Simulation summary

crystal	space group	theory	result
Ta<sub>4</sub>Nb<sub>3</sub>Pd	P4/mmm	r2SCAN meta-GGA	energy above the ground-state hull 50 meV per atom; cohesive energy of the solid 6.97 eV per atom; density of states at the Fermi level 0.94 per eV per atom; band value of the electronic specific heat coefficient 17.76 mJ/(mol K²); calculated density 13.06 g/cm3; E<sub>form</sub> (SOC) -0.070 eV per atom
Hg<sub>2</sub>Cr<sub>2</sub>TiS<sub>6</sub>	C2/m	r²SCAN+rVV10	energy above the ground-state hull 126 meV per atom; cohesive energy of the solid 3.78 eV per atom; density of states at the Fermi level 0.18 per eV per atom; band value of the electronic specific heat coefficient 4.6 mJ/(mol K²); calculated density 5.34 g/cm3; E<sub>form</sub> (SOC) -0.838 eV per atom
RbZn<sub>3</sub>(CO<sub>3</sub>)<sub>4</sub>	R32	r2SCAN meta-GGA	energy above the ground-state hull 84 meV per atom; cohesive energy of the solid 4.98 eV per atom; density of states at the Fermi level 0.29 per eV per atom; band value of the electronic specific heat coefficient 13.6 mJ/(mol K²); calculated density 3.93 g/cm3
HfFeSi	P-62m	r2SCAN meta-GGA	energy above the ground-state hull 16 meV per atom; cohesive energy of the solid 5.90 eV per atom; density of states at the Fermi level 0.36 per eV per atom; band value of the electronic specific heat coefficient 2.58 mJ/(mol K²); calculated density 9.82 g/cm3; E<sub>form</sub> (SOC) -0.671 eV per atom
CrRuRh<sub>2</sub>	Pmm2	r2SCAN meta-GGA	energy above the ground-state hull 27 meV per atom; cohesive energy of the solid 5.25 eV per atom; density of states at the Fermi level 0.82 per eV per atom; band value of the electronic specific heat coefficient 7.68 mJ/(mol K²); calculated density 11.06 g/cm3
Y2ScRh	Imm2	r2SCAN meta-GGA	energy above the ground-state hull 81 meV per atom; cohesive energy of the solid 4.89 eV per atom; density of states at the Fermi level 0.95 per eV per atom; band value of the electronic specific heat coefficient 8.96 mJ/(mol K²); calculated density 5.53 g/cm3
NbPd<sub>12</sub>Zn<sub>3</sub>	P4/mmm	r2SCAN meta-GGA	energy above the ground-state hull 49 meV per atom; cohesive energy of the solid 4.13 eV per atom; density of states at the Fermi level 0.88 per eV per atom; band value of the electronic specific heat coefficient 33.1 mJ/(mol K²); calculated density 11.03 g/cm3
Ba2SnBi2	Immm	r²SCAN+rVV10	energy above the ground-state hull 42 meV per atom; cohesive energy of the solid 3.48 eV per atom; density of states at the Fermi level 0.45 per eV per atom; band value of the electronic specific heat coefficient 5.35 mJ/(mol K²); calculated density 7.16 g/cm3; E<sub>form</sub> (SOC) -0.874 eV per atom